Q: What does r²SCAN+rVV10 give for Ag2HgSnTe2S2 in C2?
A: The average on-site force constant of Ag is 49 N/m, the average on-site force constant of Hg is 59 N/m, the average on-site force constant of Sn is 174 N/m, the average on-site force constant of Te is 105 N/m and the average on-site force constant of S is 115 N/m.

Q: What does r²SCAN+SOC give for CsNaHfBr6 in No. 163?
A: The spin splitting of the valence band is 0.00 meV, the valence-band spin-splitting coefficient α is 0.00 eV Å, the SOC-induced conduction-band spin splitting is 0.00 meV and the conduction band spin splitting parameter αc is 0.00 eV Å.

Task: estimate the r²SCAN+rVV10 result for ZrTi3S7Se in No. 156 (on the lattice of ZrSn3S7Se).
Answer: lowest q = 0 optical phonon frequency ν_opt (minus sign if imaginary) -63.31 1/cm

Task: estimate the r²SCAN+rVV10 result for CaZn3Sb3 in No. 176.
Answer: D(EF) with spin-orbit interaction 0.37 per eV per atom

Q: What does r²SCAN+rVV10 give for TmMg(100) grown on CoAl(100)?
A: The work of separation is 4.41 J/m², the shortest distance across the interface is 2.39 Å and the contact potential is -1.17 eV.

Task: estimate the r²SCAN result for TiNi6Ga in No. 123.
Answer: volume magnetization μ0M 0.075 T and DOS spin polarization at EF -70 %

Q: What does GGA-PBEsol give for MgHg2Zn2Se5 in No. 119?
A: The calculated widest gap in the density of states around EF is 0.372 eV and the calculated electronic gap between occupied and empty levels is 0.372 eV.

Q: What does SevenNet-0 (machine-learned potential) give for K2BaPtO4 in I-4m2?
A: The lowest q = 0 optical phonon frequency ν_opt (minus sign if imaginary) is 69.42 1/cm.

Task: estimate the r²SCAN+U result for Gd3TiO6 in No. 119 (remark: the magnetic order is undecided).
Answer: net magnetic moment μ 0.00 μB/atom

Task: estimate the r²SCAN+rVV10 result for Li3IrPd4Cd4In4 in No. 225.
Answer: formation energy -0.44 eV/atom

Q: What does r²SCAN+rVV10 give for Ba2NiAs3 in No. 69?
A: The Ni–As nearest-neighbor distance is 2.25 Å and the Ba–As nearest-neighbor distance is 3.33 Å.

Task: estimate the r²SCAN result for YbAcON in Pca21.
Answer: conduction-band density-of-states effective mass 1.4 m_e, conduction-band effective DOS at 300 K 4.1e+19 cm⁻³, energy distance from the lowest conduction band to the next 0.00 eV, valence band DOS mass 46 m_e, effective density of states for holes at T = 300 K 7.9e+21 cm⁻³ and energy separation ΔE to the next valence band 0.00 eV

Task: estimate the r²SCAN result for Cs2PtC2 in P-3m1 (at 300 K).
Answer: wavenumber below which vibrational modes carry 50% of the heat current 88 1/cm and wavenumber below which vibrational modes carry 90% of the heat current 406 1/cm

Q: What does r²SCAN+rVV10 give for Y2ScZrSb2 in No. 71?
A: The Y-4d N(EF) per eV per Y atom is 1.21, the Sc-3d N(EF) per eV per Sc atom is 0.96, the Zr-4d N(EF) per eV per Zr atom is 0.68, the Sb-5s N(EF) per eV per Sb atom is 0.006 and the Sb-5p N(EF) per eV per Sb atom is 0.060.

Q: What does r²SCAN+U and HSE06 give for ZnVO(SeO3)2 in No. 14?
A: The εs is 7.6.

Q: What does r²SCAN give for Ca3AuAl3Si2 in No. 189?
A: The worst-axis resistivity scaling figure of merit ρ0 × λ is 112 ×10⁻¹⁶ Ω m².